| Crystal | Space group | Case | Functional | Remark | Result |
|---|---|---|---|---|---|
| CdMgGe2As4 | I-4 | +1% uniaxial strain along [100] | r²SCAN | - | lowest optical phonon frequency at Γ (imaginary shown as negative) 59.21 1/cm |
| RaMgCr2O8 | P-3m1 | - | r2SCAN + SOC | - | spin splitting ΔE_VB 0.00 meV; valence-band spin-splitting coefficient α 0.00 eV Å; SOC-induced conduction-band spin splitting 0.00 meV; CB spin-splitting coefficient α 0.00 eV Å |
| ZnMg7Si4 | P-43m | - | GGA-PBEsol | - | cell volume per atom 20 Å³/atom |
| HfAg2BaF8 | P2/m | - | r2SCAN shifted to the HSE06 gap | - | refractive index at 42° from [001] at a wavelength of 589 nm 1.56; b-axis refractive index at 589 nm 1.59; principal refractive index at 589 nm (48° from a) 1.60 |
| LaY2Ni4Al2 | C2/m | - | r²SCAN | - | electric field gradient (EFG) V_zz at aluminum nuclei 3.21 ×10²¹ V/m²; asymmetry parameter of the electric field gradient at Al 0.26; abs(C_Q) for Al 11.4 MHz; frequency of the uppermost Al NQR line 3.37 MHz |
| Bi3Ba6P | P21/c | - | r2SCAN+rVV10 | - | ΔE_f -1.1 eV atom⁻¹ |
| Sn4Pd6Ca | P-6m2 | - | r²SCAN | - | λ at the reflectance dip 660 nm; R_min at the reflectivity dip 52 % |
| CoFeMn2 | F-43m | - | r²SCAN | - | reflectance at 450 nm 56 %; reflectance at 550 nm 54 %; reflectance at 633 nm 52 %; reflectance at 650 nm 52 % |
| GaCdSbTe | R3m | - | r2SCAN+rVV10 | - | max. principal κ_L (300 K, BTE, r2SCAN) 7.38 W/m·K |
| AlPt2Y2 | C2/c | - | r²SCAN | - | interband contribution to ε_2 at 3 eV 8.0; interband contribution to ε_2 at 5 eV 7.1 |
| Rb2TlCd2Br7 | I4/mmm | - | r2SCAN+rVV10 shifted to the HSE06 gap | - | long-wavelength refractive index 1.90; ε_inf 3.60; RI at 589 nm 1.96; long-wavelength birefringence 0.002; birefringence at 589 nm 0.001; Abbe's number 19 |
| Nb3PbS6 | P63/mcm | - | r²SCAN | - | bare Drude plasma energy 2.16 eV; minimum unscreened ħω_p over polarizations 0.55 eV; first (lowest) plasmon energy 0.77 eV; interband absorption onset energy 0.34 eV; spectral width of the transmission window above the plasmon 0.64 eV; solar absorptance at zero transmittance 67 % |
| SnNi7Sb2 | I4/mmm | - | r²SCAN | - | density of states at the Fermi energy 0.31 per eV per atom |
| Zn2AuRh | P4/mmm | - | r²SCAN | - | median phonon energy weighted by contribution to the resistivity at 77 K 12 meV |
| TaMoCo3Ni3 | Amm2 | - | rMS-RPBEl | - | calculated E_g 0.0 eV |
| Pd12VY3 | P4/mmm | - | r²SCAN | - | ΔE_f -0.7 eV atom⁻¹ |
| Os2SrO6 | P-31m | +1.5% biaxial strain in the (0001) plane | r2SCAN-L | - | calculated E_g 0.0 eV |
| P-3m1 PtSe2(0001) on Fm-3m Li2Se(111), fit 2 | - | - | r2SCAN+rVV10 with HSE06 band edges | this method failed a lab check: a barrier's change between two metals on one substrate | n-type SBH 3.24 eV; p-type SBH 0.433 eV |
| BaSrMgSbAs | Cmc21 | at 300 K | r2SCAN+rVV10 | - | grain-interior phonon thermal conductivity parallel to a at 100 nm grain size 2.0 W/m·K; single-grain lattice thermal conductivity κ_l (b axis, 100 nm grain) 0.90 W/m·K; phonon thermal conductivity in the c direction inside one 100 nm grain 1.6 W/m·K |
| Cd2SeS | P3m1 | mobile electrons | HSE06 + SOC | - | max. power factor/τ (T = 300 K) 1.5 ×10¹⁰ W/(m K² s); max. power factor/τ (T = 600 K) 4.2 ×10¹⁰ W/(m K² s); max. power factor/τ (T = 900 K) 7.5 ×10¹⁰ W/(m K² s) |
| Tl3Cr2HfSe6 | C2/m | - | r²SCAN | - | average QTAIM charge of Tl 0.48 e; average QTAIM charge of Cr 1.24 e; average QTAIM charge of Hf 2.11 e; average QTAIM charge of Se -1.01 e |
| Ba6Mo5O24As | P-1 | - | r2SCAN+U | - | ΔE_f -2.6 eV atom⁻¹ |
| NbAgSrO4 | Pc | - | r²SCAN | - | calculated E_g 0.6 eV |
| Pd2TiZrSi2 | R3m | - | r²SCAN | - | elastic Debye temperature θ_D 398.9 K |
| GaRh6Ni5 | Immm | - | r²SCAN | - | average Bader volume per Ni atom 10.5 Å³; average Bader volume per Rh atom 14.7 Å³; average Bader volume per Ga atom 10.8 Å³ |
| Bi4GdO8 | Cm | - | r²SCAN | - | density of states at the Fermi energy 0.053 per eV per atom |
| BaY2O4 | Pnma | electrons | r2SCAN + SOC | - | thermoelectric power (TEP) at 900 K with doping of 1e+18 per cubic centimetre -600 μV K⁻¹; thermoelectric power (TEP) at 900 K with doping of 1e+19 per cubic centimetre -402 μV K⁻¹; thermoelectric power (TEP) at 900 K with doping of 1e+20 per cubic centimetre -212 μV K⁻¹; thermoelectric power (TEP) at 900 K with doping of 1e+21 per cubic centimetre -63 μV K⁻¹ |
| ThCsS3 | C2/m | - | r2SCAN+rVV10 | - | cell volume per atom 31 Å³/atom |
| film of monoclinic HfSe3(001) on tetragonal ThOSe(001) | - | - | r2SCAN+rVV10 | - | ideal work of separation 0.27 J/m2; minimum distance across the interface d_min 3.48 angstrom; interface dipole potential -0.20 eV |
| Mg3Sc3Y | P63/m | - | r²SCAN | metallic, and in good metals electrons carry most of the heat | K/μ 1.98; compressional wave velocity 5.32 km s⁻¹; shear-wave speed c_s 2.92 km s⁻¹; average elastic wave velocity v_m 3.26 km s⁻¹; Debye temperature 331 K; minimum lattice thermal conductivity κ_min 0.72 W/m·K |
| TiZr2N2 (100) | C2/m | 9.2 Å film | HSE | - | calculated E_g 0.0 eV |
| TiLi2NaF8 | P2/m | - | r²SCAN | - | cell volume per atom 12 Å³/atom |